Calculated properties

* rhombohedral SrAgAuZn (R3m, #160): r2SCAN 400–700 nm absorption cross section per volume of a sphere in water in the small-particle limit 33 μm²/μm³, 700–1350 nm absorption cross section per volume of a sphere in water in the small-particle limit 4.6 μm²/μm³